Task: estimate the r²SCAN+rVV10 result for trigonal ordered W0.5Mo0.5Te0.5Se0.5S [P3m1, no. 156].
Answer: states at the Fermi level per eV per atom of its element (W 5d) 0.036, states at the Fermi level per eV per atom of its element (Mo 4d) 0.10, states at the Fermi level per eV per atom of its element (Te 5s) 0.00, states at the Fermi level per eV per atom of its element (Te 5p) 0.20, states at the Fermi level per eV per atom of its element (Se 4p) 0.00 and states at the Fermi level per eV per atom of its element (S 3p) 0.007